{"compound": "tetragonal Hf2VZn", "space_group": "P4/mmm", "system": "(1 1 0)-oriented surface, slab thickness = 6.9 Å", "method": "PBEsol+DMFT", "electronic specific heat coefficient Cel/T [mJ/(mol K²)]": 25.260}